Computed values

HgSe4Zn3 in Pmn2_1, No. 31, Se monovacancy, position 2a, x/a = 0, y/b = 0.16, z/c = 0.4 | r2SCAN+rVV10 with HSE06 band edges (remark: further charges may be stable) | (0/+2) thermodynamic transition level above the valence band edge 0.50 eV | (0/+2) thermodynamic transition level below the conduction band edge 1.19 eV
AgNb3O8 in Ibam, No. 72, Sr substituting for Ag | r2SCAN with HSE06 band edges (remark: further charges may be stable) | (0/+1) thermodynamic transition level above the valence band edge 3.03 eV | donor ionization energy (0/+1) 0.01 eV
Al2C3N6 in R-3c, No. 167, Al-on-N antisite defect | HSE (remark: further charges may be stable) | (+2/+4) thermodynamic transition level above the valence band edge 2.12 eV | (+2/+4) thermodynamic transition level below the conduction band edge 2.05 eV | (0/+2) thermodynamic transition level above the valence band edge 2.86 eV | (0/+2) thermodynamic transition level below the conduction band edge 1.31 eV | (−2/0) thermodynamic transition level above the valence band edge 3.16 eV | (−2/0) thermodynamic transition level below the conduction band edge 1.02 eV
B3O9RbZn4 in P2/c, No. 13, O monovacancy, 4g site at (0.04, 0.25, 0.89) | r2SCAN with HSE06 band edges (remark: further charges may be stable) | (0/+2) thermodynamic transition level above the valence band edge 2.09 eV | (0/+2) thermodynamic transition level below the conduction band edge 2.67 eV